Calculated properties

[r2SCAN with HSE06 band edges] monoclinic HfO2 [P21/c], interstitial Ti: (4+/3+) defect level above the top of the valence band = 2.27 eV, (4+/3+) defect level below the bottom of the conduction band = 3.41 eV, (3+/2+) defect level above the top of the valence band = 3.10 eV, (3+/2+) defect level below the bottom of the conduction band = 2.58 eV, acceptor ionization energy (0/−) = 4.95 eV, (0/−) defect level below the bottom of the conduction band = 0.74 eV
[r2SCAN+rVV10 with HSE06 band edges] Ba3S4I2 [C2/c], I vacancy: (+/−) defect level above the top of the valence band = 1.15 eV, (+/−) defect level below the bottom of the conduction band = 2.10 eV
[r2SCAN with HSE06 band edges] CuInHfS₄ [Imma, orthorhombic], Hf vacancy defect (VHf) (remark: further charges may be stable): (2+/+) defect level above the top of the valence band = 0.33 eV, (2+/+) defect level below the bottom of the conduction band = 0.97 eV, (+/0) defect level above the top of the valence band = 0.43 eV, donor ionization energy (+/0) = 0.87 eV, (0/2−) defect level above the top of the valence band = 0.83 eV, (0/2−) defect level below the bottom of the conduction band = 0.47 eV
[HSE06] Li2CN2 [I4/mmm], V on Li's site: (2+/+) defect level above the top of the valence band = 1.33 eV, (2+/+) defect level below the bottom of the conduction band = 3.57 eV, (+/0) defect level above the top of the valence band = 3.45 eV, donor ionization energy (+/0) = 1.44 eV, acceptor ionization energy (0/−) = 4.09 eV, (0/−) defect level below the bottom of the conduction band = 0.81 eV
[HSE06] γ-B, substitutional Si impurity (SiB), Wyckoff position 4g (0.33, 0.98, 0) (remark: further charges may be stable): (+/0) defect level above the top of the valence band = 2.17 eV, donor ionization energy (+/0) = 0.04 eV
[r2SCAN with HSE06 band edges] Ca₄Nb₂O₉ [P2₁/c, monoclinic], O vacancy defect (VO), Wyckoff 4e, x = 0.15, y = 0.67, z = 0.6 (remark: further charges may be stable; By its imaginary polar vibration the perfect crystal would distort at 0 K, and these numbers are for the undistorted form): (2+/+) defect level above the top of the valence band = 3.79 eV, (2+/+) defect level below the bottom of the conduction band = 0.81 eV
[PBE0] quartz (SiO₂) [P3₂21, trigonal], C–P complex (CO–PSi) (remark: C_O–P_Si(-1) is lower with its parts further apart): acceptor ionization energy (0/−) = 5.46 eV
[HSE06] RbNa₂BO₃ [Pmmn, orthorhombic], F substitutional on O (FO), Wyckoff site 2b, x = 0.25, y = 0.75, z = 0.96: (+/0) defect level above the top of the valence band = 4.21 eV, donor ionization energy (+/0) = 0.64 eV, acceptor ionization energy (0/−) = 4.52 eV, (0/−) defect level below the bottom of the conduction band = 0.33 eV
[r2SCAN with HSE06 band edges] γ-LiBO₂, N substitutional on O (NO): (2+/+) defect level above the top of the valence band = 1.39 eV, (2+/+) defect level below the bottom of the conduction band = 7.82 eV, (+/0) defect level above the top of the valence band = 1.66 eV, donor ionization energy (+/0) = 7.56 eV, acceptor ionization energy (0/−) = 3.46 eV, (0/−) defect level below the bottom of the conduction band = 5.75 eV
[HSE06] MgCd₃Te₄ [I4̄2m, tetragonal], Mg vacancy defect (VMg) (remark: further charges may be stable): (2+/0) defect level above the top of the valence band = 0.34 eV, (2+/0) defect level below the bottom of the conduction band = 1.67 eV, (0/2−) defect level above the top of the valence band = 0.78 eV, (0/2−) defect level below the bottom of the conduction band = 1.24 eV
[HSE06] Rb₂NaAl₆F₂₁ [C2, monoclinic], H in an interstitial position (Hᵢ) (remark: further charges may be stable; By its imaginary polar vibration the perfect crystal would distort at 0 K, and these numbers are for the undistorted form): (+/−) defect level above the top of the valence band = 6.94 eV, (+/−) defect level below the bottom of the conduction band = 2.62 eV
[r2SCAN+rVV10 with HSE06 band edges] CdBeTe₂ [I4̄2d, tetragonal], Cd self-interstitial (Cdᵢ): (2+/+) defect level above the top of the valence band = 1.03 eV, (2+/+) defect level below the bottom of the conduction band = 1.70 eV, (+/0) defect level above the top of the valence band = 1.58 eV, donor ionization energy (+/0) = 1.16 eV, (0/2−) defect level above the top of the valence band = 2.38 eV, (0/2−) defect level below the bottom of the conduction band = 0.35 eV
[HSE06] CdZnSe₂ [Cm, monoclinic], Li substitutional on Zn (LiZn), site 2a: 0.75 0 0.24: acceptor ionization energy (0/−) = 0.06 eV, (0/−) defect level below the bottom of the conduction band = 1.79 eV
[DD-RSH-CAM] Cs3ZnH5 [I4/mcm], Al on Zn's site (remark: further charges may be stable): (+/0) defect level above the top of the valence band = 4.25 eV, donor ionization energy (+/0) = 0.85 eV, acceptor ionization energy (0/−) = 4.33 eV, (0/−) defect level below the bottom of the conduction band = 0.77 eV
[HSE06] K₂CdO₂ [Pbcn, orthorhombic], O vacancy defect (VO) (remark: further charges may be stable): (2+/+) defect level above the top of the valence band = 1.05 eV, (2+/+) defect level below the bottom of the conduction band = 1.68 eV, (+/0) defect level above the top of the valence band = 1.71 eV, donor ionization energy (+/0) = 1.02 eV
[r2SCAN with HSE06 band edges] Mg3Al2Si3O12 [Ia-3d], Si vacancy (remark: further charges may be stable): (2+/+) defect level above the top of the valence band = 1.87 eV, (2+/+) defect level below the bottom of the conduction band = 5.18 eV, (+/0) defect level above the top of the valence band = 2.48 eV, donor ionization energy (+/0) = 4.57 eV, (0/2−) defect level above the top of the valence band = 3.11 eV, (0/2−) defect level below the bottom of the conduction band = 3.95 eV